thallium arsenic selenide (R3m) was studied in HSE06, where its calculated lowest direct bandgap equals 1.434 eV. Measurements on it find a band gap of 1.3 eV.